First-principles data

At the DD-RSH-CAM with spin-orbit coupling level, ZnGeO3 ilmenite shows a calculated bandgap difference (lowest direct − fundamental, DD-RSH-CAM) of 0.18 eV.

According to DD-RSH-CAM with spin-orbit coupling, stannite Cu2CdSiTe4 in I-42m has a calculated bandgap difference (lowest direct − fundamental, DD-RSH-CAM) of 0.06 eV.

At the DD-RSH-CAM with spin-orbit coupling level, spinel Na2WO4 shows a calculated bandgap difference (lowest direct − fundamental, DD-RSH-CAM) of 0.00 eV.

According to DD-RSH-CAM with spin-orbit coupling, KBaZrNbO6 in F-43m, cubic has a calculated bandgap difference (lowest direct − fundamental, DD-RSH-CAM) of 0.00 eV.

According to DD-RSH-CAM with spin-orbit coupling, Ba3Ga3TaSi2O14 in P321 has a calculated bandgap difference (lowest direct − fundamental, DD-RSH-CAM) of 0.12 eV.

At the DD-RSH-CAM level, CaFe2O4-type MgAl2O4 shows a calculated bandgap difference (lowest direct − fundamental, DD-RSH-CAM) of 0.00 eV.

According to DD-RSH-CAM with spin-orbit coupling, SrCaTa3NbSi8O28 in P1 has a calculated bandgap difference (lowest direct − fundamental, DD-RSH-CAM) of 0.00 eV.

At the DD-RSH-CAM with spin-orbit coupling level, SrBe3O4 in P-62c shows a calculated bandgap difference (lowest direct − fundamental, DD-RSH-CAM) of 0.00 eV.

At the DD-RSH-CAM with spin-orbit coupling level, chalcopyrite AgGaSe2 shows a calculated bandgap difference (lowest direct − fundamental, DD-RSH-CAM) of 0.00 eV.